r2SCAN+rVV10 run on lithium thallium mercury sulfide (LiTlHgS2) (space group C2/m) finished: first-neighbor distance r(Li–S) = 2.39 Å, first-neighbor distance r(Hg–S) = 2.45 Å, first-neighbor distance r(Tl–S) = 3.15 Å
r2SCAN run on Ag2Au8In3 (space group C2/m) finished: resistivity × MFP, worst axis = 13.4 ×10⁻¹⁶ Ω m²
r2SCAN+rVV10 run on ZrHTeBr (space group R3m) finished: in-plane (ab) hole effective mass = 0.60 m₀, mh* along c = 1.6 m₀
r2SCAN run on iridium aluminum silicide (IrAlSi6) (space group R-3m) finished: crystal density = 4.35 g/cm³, cohesive energy of the solid = 5.03 eV/atom, DOS at the Fermi level = 0.13 per eV per atom
HSE06 run on BaSrZnLaTe4 (space group P2/m) finished: mean atomic volume = 35.3 Å3/atom
r2SCAN run on Sc-V-Pd compound Sc2VPd9 (space group P4/mmm) finished: elastic modulus c11 = 231 GPa, elastic modulus c12 = 136 GPa, elastic modulus c13 = 134 GPa, elastic modulus c33 = 233 GPa, elastic modulus c44 = 97.3 GPa, elastic modulus c66 = 99.5 GPa
r2SCAN+rVV10 run on potassium calcium hafnium selenide (K2CaHfSe4) (space group P2/m) finished: effective mass of holes in the b direction = 0.25 m₀, hole effective mass at 2 degrees from the crystallographic a direction = 0.90 m₀, mh at 2° to the (001) plane normal = 2.8 m₀
r2SCAN+rVV10 run on tin bismuth antimonide (SnBiSb2) (space group R3m) finished: heat of formation = 0.01 eV/atom
HSE06+D3 run on BaAgCdGaPo4 (space group I-4) finished: crystal density = 7.98 g/cm³, formation energy ΔEcp relative to the most competing phases = 59 meV per atom
r2SCAN run on strontium palladium tin arsenide (Sr2Pd4Sn3As) (space group P-4m2) finished: DOS at EF with SOC = 0.44 per eV per atom
r2SCAN run on Gd6Mg23C (space group Fm-3m) finished: Drude plasma energy ħΩ_p = 1.77 eV, √⟨v_F²⟩ = 2.37 ×10⁵ m/s, product of electrical resistivity ρ and carrier mean free path λ = 41.4 ×10⁻¹⁶ Ω m²
r2SCAN+rVV10 run on Gd(C2O4)Cl·3H2O (space group P21/c) finished: electric field gradient Vzz at Gd = 11.0 ×10²¹ V/m², asymmetry parameter of the electric field gradient at Gd = 0.90, magnitude of CQ(Gd) = 338 MHz, highest Gd NQR frequency = 191 MHz, electric field gradient Vzz at Cl = 0.88 ×10²¹ V/m², asymmetry parameter of the electric field gradient at Cl = 0.95
r2SCAN run on W2Mo9 (space group C2/m) finished: bulk modulus = 282 GPa
B3LYP run on MgHCl (space group P63/mmc), +2.25% biaxial strain in the (11-20) plane finished: calculated minimum direct band gap = 4.550 eV
HSE06 + SOC run on calcium zirconium tin oxide (Ca2ZrSnO6) (space group R3), conduction-band electrons finished: Seebeck coefficient at 300 K and a carrier concentration of 1e+18 cm⁻³ = -554 μV K⁻¹, Seebeck coefficient at 300 K and a carrier concentration of 1e+19 cm⁻³ = -357 μV K⁻¹, Seebeck coefficient at 300 K and a carrier concentration of 1e+20 cm⁻³ = -174 μV K⁻¹, Seebeck coefficient at 300 K and a carrier concentration of 1e+21 cm⁻³ = -55 μV K⁻¹
HSE06 run on cesium bismuth molybdenum oxide (Cs5BiMo4O16) (space group C2/c), Bi on the Mo site, Wyckoff position 8f (0.21, 0.31, 0.64) finished: triple donor level (2+/3+) above Ev = 1.02 eV, triple donor level (2+/3+) below Ec = 3.85 eV, acceptor level (-/0) above Ev = 2.12 eV, acceptor level (-/0) below Ec = 2.75 eV